Simulation summary

With r2SCAN, we obtain for Ca2GaRuO6 (P21/c) a 50 K vibrational entropy of 7 J/(mol K), a 100 K vibrational entropy of 37 J/(mol K), a 200 K vibrational entropy of 116 J/(mol K), a 298 K vibrational entropy of 187 J/(mol K), a 600 K vibrational entropy of 339 J/(mol K) and a 1000 K vibrational entropy of 461 J/(mol K). With r2SCAN+rVV10, we obtain for In3Bi3Se8 (R-3m, No. 166) a 50 K vibrational entropy of 146 J/(mol K), a 100 K vibrational entropy of 312 J/(mol K), a 200 K vibrational entropy of 529 J/(mol K), a 298 K vibrational entropy of 664 J/(mol K), a 600 K vibrational entropy of 906 J/(mol K) and a 1000 K vibrational entropy of 1084 J/(mol K). Calculations on CoK2S2 (Ibam, No. 72) with r2SCAN+rVV10 yield a 50 K vibrational entropy of 20.0 J/(mol K), a 100 K vibrational entropy of 62.0 J/(mol K), a 200 K vibrational entropy of 129.0 J/(mol K), a 298 K vibrational entropy of 174.5 J/(mol K), a 600 K vibrational entropy of 258.5 J/(mol K) and a 1000 K vibrational entropy of 321.5 J/(mol K). With r2SCAN, we obtain for PdLaAs (P6_3/mmc, No. 194) a 50 K vibrational entropy of 18.9 J/(mol K), a 100 K vibrational entropy of 51.6 J/(mol K), a 200 K vibrational entropy of 96.6 J/(mol K), a 298 K vibrational entropy of 125.1 J/(mol K), a 600 K vibrational entropy of 176.7 J/(mol K) and a 1000 K vibrational entropy of 214.5 J/(mol K). Calculations on Cu3PSe2S2 (Pmn2_1, No. 31) with r2SCAN yield a 50 K vibrational entropy of 31.2 J/(mol K), a 100 K vibrational entropy of 91.2 J/(mol K), a 200 K vibrational entropy of 189.6 J/(mol K), a 298 K vibrational entropy of 259.2 J/(mol K), a 600 K vibrational entropy of 392.0 J/(mol K) and a 1000 K vibrational entropy of 492.0 J/(mol K). Calculations on TlNaO2 (R-3m, No. 166) with r2SCAN yield a 50 K vibrational entropy of 9.2 J/(mol K), a 100 K vibrational entropy of 30.8 J/(mol K), a 200 K vibrational entropy of 72.8 J/(mol K), a 298 K vibrational entropy of 105.6 J/(mol K), a 600 K vibrational entropy of 170.4 J/(mol K) and a 1000 K vibrational entropy of 220.4 J/(mol K). Calculations on Ag2P2O7 (C2/c, No. 15) with r2SCAN yield a 50 K vibrational entropy of 25 J/(mol K), a 100 K vibrational entropy of 70 J/(mol K), a 200 K vibrational entropy of 151 J/(mol K), a 298 K vibrational entropy of 218 J/(mol K), a 600 K vibrational entropy of 368 J/(mol K) and a 1000 K vibrational entropy of 497 J/(mol K). Calculations on GeSi2S6 (C2/c, No. 15) with r2SCAN yield a 50 K vibrational entropy of 24.3 J/(mol K), a 100 K vibrational entropy of 73.8 J/(mol K), a 200 K vibrational entropy of 162.9 J/(mol K), a 298 K vibrational entropy of 232.2 J/(mol K), a 600 K vibrational entropy of 374.4 J/(mol K) and a 1000 K vibrational entropy of 486.0 J/(mol K). Calculations on HfGd2O5 (Pnma, No. 62) with r2SCAN yield a 50 K vibrational entropy of 13.6 J/(mol K), a 100 K vibrational entropy of 50.4 J/(mol K), a 200 K vibrational entropy of 122.4 J/(mol K), a 298 K vibrational entropy of 180.8 J/(mol K), a 600 K vibrational entropy of 304.0 J/(mol K) and a 1000 K vibrational entropy of 402.4 J/(mol K). Calculations on jadeite (AlNaSi2O6) with r2SCAN yield a 50 K vibrational entropy of 3 J/(mol K), a 100 K vibrational entropy of 22 J/(mol K), a 200 K vibrational entropy of 77 J/(mol K), a 298 K vibrational entropy of 132 J/(mol K), a 600 K vibrational entropy of 265 J/(mol K) and a 1000 K vibrational entropy of 381 J/(mol K). Experimentally, AlNaSi2O6 (C2/c) has a standard entropy of 133.5 J/(mol K) (jadeite, 298.15 K, calorimetry). With r2SCAN, we obtain for Sn2Ag3Si3P6 (I-43m, No. 217) a 50 K vibrational entropy of 50 J/(mol K), a 100 K vibrational entropy of 141 J/(mol K), a 200 K vibrational entropy of 295 J/(mol K), a 298 K vibrational entropy of 410 J/(mol K), a 600 K vibrational entropy of 637 J/(mol K) and a 1000 K vibrational entropy of 812 J/(mol K). With r2SCAN, we obtain for LaY(AsO4)2 (I-4) a 50 K vibrational entropy of 12 J/(mol K), a 100 K vibrational entropy of 54 J/(mol K), a 200 K vibrational entropy of 148 J/(mol K), a 298 K vibrational entropy of 227 J/(mol K), a 600 K vibrational entropy of 402 J/(mol K) and a 1000 K vibrational entropy of 546 J/(mol K). Calculations on AlRhZrMg (F-43m, No. 216) with r2SCAN yield a 50 K vibrational entropy of 7.2 J/(mol K), a 100 K vibrational entropy of 30.8 J/(mol K), a 200 K vibrational entropy of 77.6 J/(mol K), a 298 K vibrational entropy of 111.6 J/(mol K), a 600 K vibrational entropy of 178.0 J/(mol K) and a 1000 K vibrational entropy of 228.0 J/(mol K). With r2SCAN+U, we obtain for α-MnF4 a 50 K vibrational entropy of 7.5 J/(mol K), a 100 K vibrational entropy of 27.0 J/(mol K), a 200 K vibrational entropy of 68.5 J/(mol K), a 298 K vibrational entropy of 103.5 J/(mol K), a 600 K vibrational entropy of 178.5 J/(mol K) and a 1000 K vibrational entropy of 239.5 J/(mol K). With r2SCAN+rVV10, we obtain for Ga2CdCl8 (C2/m, No. 12) a 50 K vibrational entropy of 75 J/(mol K), a 100 K vibrational entropy of 172 J/(mol K), a 200 K vibrational entropy of 315 J/(mol K), a 298 K vibrational entropy of 412 J/(mol K), a 600 K vibrational entropy of 596 J/(mol K) and a 1000 K vibrational entropy of 735 J/(mol K). With r2SCAN, we obtain for Sc2S3 (Pnma, No. 62) a 50 K vibrational entropy of 9.0 J/(mol K), a 100 K vibrational entropy of 36.5 J/(mol K), a 200 K vibrational entropy of 93.5 J/(mol K), a 298 K vibrational entropy of 136.0 J/(mol K), a 600 K vibrational entropy of 218.5 J/(mol K) and a 1000 K vibrational entropy of 281.0 J/(mol K). As measured, Sc2S3 (Fddd) has a standard entropy of 29.5 cal/(mol K) (298 K). Calculations on RhFeMgO4 (P4_122, No. 91) with r2SCAN+U yield a 50 K vibrational entropy of 3.5 J/(mol K), a 100 K vibrational entropy of 18.2 J/(mol K), a 200 K vibrational entropy of 64.4 J/(mol K), a 298 K vibrational entropy of 109.2 J/(mol K), a 600 K vibrational entropy of 212.1 J/(mol K) and a 1000 K vibrational entropy of 296.8 J/(mol K). With r2SCAN, we obtain for ThSO6H2 (Pnma, No. 62) a 50 K vibrational entropy of 17 J/(mol K), a 100 K vibrational entropy of 52 J/(mol K), a 200 K vibrational entropy of 118 J/(mol K), a 298 K vibrational entropy of 174 J/(mol K), a 600 K vibrational entropy of 302 J/(mol K) and a 1000 K vibrational entropy of 411 J/(mol K). With r2SCAN, we obtain for Mg15ZnO16 (P4/mmm) a 50 K vibrational entropy of 6 J/(mol K), a 100 K vibrational entropy of 48 J/(mol K), a 200 K vibrational entropy of 240 J/(mol K), a 298 K vibrational entropy of 448 J/(mol K), a 600 K vibrational entropy of 922 J/(mol K) and a 1000 K vibrational entropy of 1309 J/(mol K). Calculations on RbGdTe4 (P4/nbm) with r2SCAN+rVV10 yield a 50 K vibrational entropy of 58.2 J/(mol K), a 100 K vibrational entropy of 134.4 J/(mol K), a 200 K vibrational entropy of 229.2 J/(mol K), a 298 K vibrational entropy of 287.4 J/(mol K), a 600 K vibrational entropy of 390.6 J/(mol K) and a 1000 K vibrational entropy of 466.8 J/(mol K). With r2SCAN, we obtain for CaNaAsO4 (Pnma, No. 62) a 50 K vibrational entropy of 8.4 J/(mol K), a 100 K vibrational entropy of 35.7 J/(mol K), a 200 K vibrational entropy of 95.2 J/(mol K), a 298 K vibrational entropy of 143.5 J/(mol K), a 600 K vibrational entropy of 247.1 J/(mol K) and a 1000 K vibrational entropy of 331.8 J/(mol K). Calculations on PbGaO(BO3) (Pnma) with r2SCAN yield a 50 K vibrational entropy of 14.0 J/(mol K), a 100 K vibrational entropy of 40.6 J/(mol K), a 200 K vibrational entropy of 91.7 J/(mol K), a 298 K vibrational entropy of 134.4 J/(mol K), a 600 K vibrational entropy of 230.3 J/(mol K) and a 1000 K vibrational entropy of 312.2 J/(mol K). With r2SCAN, we obtain for ScRh3C (Pm-3m) a 50 K vibrational entropy of 13.5 J/(mol K), a 100 K vibrational entropy of 49.0 J/(mol K), a 200 K vibrational entropy of 108.0 J/(mol K), a 298 K vibrational entropy of 149.5 J/(mol K), a 600 K vibrational entropy of 231.0 J/(mol K) and a 1000 K vibrational entropy of 293.0 J/(mol K). With r2SCAN+U, we obtain for Ta2Mn2O7 (C2/m, No. 12) a 50 K vibrational entropy of 25 J/(mol K), a 100 K vibrational entropy of 77 J/(mol K), a 200 K vibrational entropy of 176 J/(mol K), a 298 K vibrational entropy of 254 J/(mol K), a 600 K vibrational entropy of 419 J/(mol K) and a 1000 K vibrational entropy of 553 J/(mol K).